Simulation summary

formula; space group; method; volume of the conventional unit cell [Å³]; number of atoms in the cell
Ca4Bi3SbSe8F4; I4mm; SevenNet-l3i5+D3(BJ) (machine-learned potential); 922.4; 40